DFT results

Formula; Space group; Theory; Volume of the unit cell [Å³]; Number of atoms in the cell
Zn3Al2Te6; Cm; HSEsol; 648.1; 22